DFT results

SevenNet-l3i5 (machine-learned potential) gives SnPd8 (space group No. 139) a unit cell volume of 288.7 Å³, a number of atoms in the cell of 18 and a volume per atom of 16.04 Å³.
r2SCAN gives FeDySi (space group No. 129) a unit cell volume of 108.0 Å³ and a number of atoms in the cell of 6.
MACE-MPA-0 (machine-learned potential) predicts that ZnLi2GeO4 (space group No. 12) has a unit cell volume of 149.5 Å³, a number of atoms in the cell of 16 and a volume per atom of 9.343 Å³.
WC predicts that PdPt6Mg (space group No. 225) has a unit cell volume of 480.0 Å³ and a number of formula units Z of 4.
HSE06 predicts that Mo2W4C3Si3 (space group No. 156) has a unit cell volume (Z = 1) of 147.6 Å³.
MACE-MPA-0+D3(BJ) (machine-learned potential) gives CdMgCa2Sr2P4 (space group No. 8) a unit cell volume of 474.5 Å³ and a number of formula units Z of 2.
PET-OMat-S+D3(BJ) (machine-learned potential) predicts that Sb2SeTe2 (space group No. 160) has a unit cell volume (hexagonal axes) of 447.3 Å³ and a number of formula units Z of 3.
PBEsol gives Al2CuO4 (space group No. 227) a unit cell volume (Z = 8) of 527.4 Å³.
CHGNet 0.3.0 (machine-learned potential) gives TiN a unit cell volume of 76.63 Å³ and a number of formula units Z of 4.
r2SCAN gives V3C2 (space group No. 63) a unit cell volume (20 atoms) of 194.6 Å³.
r²SCAN+rVV10 predicts that galena (PbS) (space group Fm-3m) has a unit cell volume of 208.6 Å³, a number of atoms in the cell of 8 and a volume per atom of 26.08 Å³.
r2SCAN gives Co2KP2 (space group No. 139) a unit cell volume of 175.0 Å³, a number of formula units Z of 2 and a volume per atom of 17.50 Å³.
MACE-MPA-0 (machine-learned potential) predicts that SnGe3HfSiN8 (space group Pm) has a unit cell volume of 191.7 Å³, a number of formula units Z of 1 and a volume per atom of 13.70 Å³.
PBEsol gives Al6ZnSr2 (space group No. 12) a unit cell volume (18 atoms) of 380.5 Å³.
vdW-DF3-opt2 predicts that Sc3AsTe2 (space group No. 166) has a unit cell volume (hexagonal axes, 18 atoms) of 418.1 Å³.
r2SCAN predicts that SnTiS2Se2 (space group No. 44) has a unit cell volume (Z = 4) of 570.9 Å³ and a volume per atom of 23.79 Å³.
rev-vdW-DF2 gives cubic Sb2O3 a unit cell volume of 1368 Å³ and a number of formula units Z of 16.
PBEsol gives Pt2RbSe2S (space group No. 12) a unit cell volume of 612.9 Å³ and a number of atoms in the cell of 24.
rigid-ion Morse (force field) predicts that Ti2ZrGeO8 (space group No. 35) has a unit cell volume (24 atoms) of 258.3 Å³ and a volume per atom of 10.76 Å³.
PBEsol gives TaCsO3 (space group No. 65) a unit cell volume (20 atoms) of 292.1 Å³.
r²SCAN+rVV10 predicts that W11MoO36 (space group Pmmm) has a unit cell volume of 713.3 Å³ and a number of atoms in the cell of 48.
rVV10 predicts that PdCo3Se4S4 (space group No. 12) has a unit cell volume of 429.5 Å³ and a number of atoms in the cell of 24.
PBEsol gives AlYSi2O7 (space group No. 5) a unit cell volume (22 atoms) of 240.4 Å³.
r²SCAN+rVV10 predicts that SrCaTi2F10 (space group C2) has a unit cell volume of 434.2 Å³ and a number of formula units Z of 2.